We ran r2SCAN+rVV10 on BaMnSe4Y (space group P-1, triclinic) and found that its field gradient Vzz (Mn) is 5.88 ×10²¹ V/m², its field gradient's asymmetry (Mn) is 0.19, its quadrupole coupling size (Mn) is 47.0 MHz and its highest NQR line (Mn) is 14.0 MHz.

When LaSe4SrY2 (space group P2/m, monoclinic) is calculated with r2SCAN+rVV10, the resistivity times mean free path along worst axis is 19.3 ×10⁻¹⁶ Ω m².

When FrVTeO6 (space group Imma) is calculated with r²SCAN, the electron density of states mass is 3.1 m_e, the effective density of conduction states at 300 K is 1.4e+20 per cm³, the distance to the next conduction band is 0.03 eV, the hole mass is 2.4 m_e, the hole density of states mass is 6.0 m_e and the effective density of valence states at 300 K is 3.7e+20 per cm³.

When AlBa4Si3 (space group Pmm2, orthorhombic) is calculated with r²SCAN, the formation energy is -0.46 eV/atom.

We ran r²SCAN on Au6BiMg (space group P4/mmm, tetragonal) and found that its states at Fermi level with spin-orbit coupling is 0.34 per eV per atom.

We ran r²SCAN on Ni5Si2 (space group Cccm, orthorhombic) (remark: metallic, and in good metals electrons carry most of the heat) and found that its bulk over shear modulus is 3.53, its longitudinal sound speed is 6.29 km/s, its transverse sound speed is 2.85 km/s, its mean sound speed is 3.21 km/s, its Debye temperature is 433 K and its minimum lattice thermal conductivity is 1.4 W/(m K).

We ran r2SCAN+rVV10 on CsTi7Bi3 (space group P-3m1) and found that its formation energy is -0.24 eV/atom.

We ran r2SCAN+U on NiCrO(PO4) (space group C2/c) (at 600 K) and found that its lattice thermal conductivity within one 100 nm grain (a) is 5.7 W/(m K), its lattice thermal conductivity within one 100 nm grain (b) is 5.3 W/(m K) and its lattice thermal conductivity within one 100 nm grain (c) is 4.1 W/(m K).

When KAu (potassium auride) (space group Fm-3m, cubic) is calculated with HSE, the complexity factor of the holes in HSE06 is 14.9, the hole mass in HSE06, in the lightest direction is 2.01 mₑ, the hole mass in HSE06, in the heaviest direction is 2.01 mₑ, the least vertical distance from the holes' band to the next, near its edge, in HSE06 is 1.24 eV, the assured complexity factor of the holes in HSE06 is 12.1 and the assured density-of-states mass of the holes in HSE06 is 10.41 mₑ.

When Ga2AlB3N2P4 (space group Cm) is calculated with HSE, the calculated smallest direct gap is 1.055 eV.

When NaCuHgSnSe4 (space group I-4) (+1.2% biaxial strain in the (110) plane) is calculated with GGA-PBEsol (remark: without LO-TO splitting), the highest zone-center phonon is 219 cm-1.

We ran GGA-PBEsol on K2CdZnF6 (space group Fm-3m) and found that its bulk modulus is 72 GPa.

When AsRh4Sb3Sr2 (space group P-4m2, tetragonal) is calculated with r²SCAN, the field gradient Vzz (Sr) is -0.66 ×10²¹ V/m², the field gradient's asymmetry (Sr) is 0.37, the quadrupole coupling size (Sr) is 4.86 MHz, the highest NQR line (Sr) is 0.800 MHz, the field gradient Vzz (As) is -11.1 ×10²¹ V/m² and the field gradient's asymmetry (As) is 0.00.

We ran r²SCAN on AlCu2Hf2InRh2 (space group P-4m2, tetragonal) and found that its nearest neighbours (Hf–Rh) is 2.68 Å, its nearest neighbours (Rh–Al) is 2.68 Å, its nearest neighbours (Hf–Cu) is 2.69 Å and its nearest neighbours (Cu–In) is 2.80 Å.

When MoPt2-type Pt2W (evaluated at temperature T = 600 K) is calculated with r²SCAN, the cubic forces at classical thermal displacements percent of harmonic is 20, the four phonon percent of heat carrying phonons scattering is 25 and the tunnelling percent of conductivity is 2.

When Y6Zn2Bi (space group Immm) is calculated with r²SCAN, the electrons per atom (filled shells, Y 4d) is 2.2, the band centre from the Fermi level (filled shells, Y 4d) is -1.33 eV, the electrons per atom (filled shells, Zn 3d) is 9.9, the band centre from the Fermi level (filled shells, Zn 3d) is -7.17 eV, the electrons per atom (filled shells, Bi 6s) is 1.6 and the band centre from the Fermi level (filled shells, Bi 6s) is -11.51 eV.